DFT results

orthorhombic ErPdB4 (Pmma, No. 51) by r²SCAN → cell volume 130.0 Å³, number of atoms in the cell 12, volume per atom 10.83 Å³
TiTa3Co8 (P3m1) by MACE-MPA-0 (machine-learned potential) → cell volume 152.1 Å³, number of atoms in the cell 12
orthorhombic NBrO3 (P212121, No. 19) by rev-vdW-DF2 → cell volume (Z = 4) 321.6 Å³
monoclinic K2Li13CuSi4O16 (C2/m, No. 12) by r²SCAN → cell volume (72 atoms) 755.3 Å³
MnPt5Ge (P4/mmm) by r²SCAN → cell volume (Z = 1) 110.0 Å³
orthorhombic Cu2In3Ga3P4S4 (I222, No. 23) by r²SCAN → cell volume (32 atoms) 682.3 Å³, volume per atom 21.32 Å³
SnSi2Ge3 (I-4m2) by revPBE → cell volume (12 atoms) 299.5 Å³
L12 LaSn3 (Pm-3m) by LDA → cell volume (Z = 1) 103.2 Å³, volume per atom 25.81 Å³
monoclinic Ru3IrO8 (P2/m, No. 10) by LDA → cell volume 121.2 Å³, number of atoms in the cell 12
rhombohedral Al2PAs (R-3m, No. 166) by r²SCAN → cell volume (hexagonal axes, 24 atoms) 410.7 Å³, volume per atom 17.11 Å³
alpha-Zr (P63/mmc) by PET-MAD-S 1.6 (machine-learned potential) → cell volume 47.21 Å³, number of atoms in the cell 2, volume per atom 23.61 Å³
cubic ScZrZn2 (Fm-3m, No. 225) by r²SCAN → cell volume (16 atoms) 294.2 Å³
Ba40MoCBi15O15 (Cm) by r2SCAN+rVV10 → cell volume 4926 Å³, number of formula units Z 2, volume per atom 34.21 Å³
monoclinic Ca5(BO3)3F (Cm, No. 8) by BLYP → cell volume (Z = 2) 476.3 Å³, volume per atom 13.23 Å³
tetragonal LiH4WNS4 (I-4, No. 82) by PET-MAD-S 1.6+D3(BJ) (machine-learned potential) → cell volume 368.9 Å³, number of atoms in the cell 22
Sc3AlN4 (C2/m) by GGA-PBEsol → cell volume 167.8 Å³, number of formula units Z 2, volume per atom 10.48 Å³
zincblende CdTe by bond-order (force field) → cell volume 272.7 Å³, number of atoms in the cell 8
tetragonal KLi2VO4 (I-42m, No. 121) by r²SCAN → cell volume (Z = 2) 198.9 Å³
trigonal CuIn (P3m1, No. 156) by MACE-MPA-0 (machine-learned potential) → cell volume 76.24 Å³, number of formula units Z 2, volume per atom 19.06 Å³
orthorhombic BaHOBr (Pnma, No. 62) by r2SCAN+rVV10 → cell volume (16 atoms) 338.5 Å³
trigonal CdZnO2 (P3m1, No. 156) by SevenNet-l3i5 (machine-learned potential) → cell volume (16 atoms) 234.6 Å³
orthorhombic Co2(SeO3)F2 (Pnma, No. 62) by r2SCAN+U → cell volume (Z = 4) 389.4 Å³, volume per atom 12.17 Å³
hexagonal BaSrHf2S6 (P-6m2, No. 187) by GGA-PBE → cell volume (10 atoms) 250.8 Å³, volume per atom 25.08 Å³
tetragonal PrFe2GaSn (I4mm, No. 107) by LDA → cell volume (Z = 2) 178.6 Å³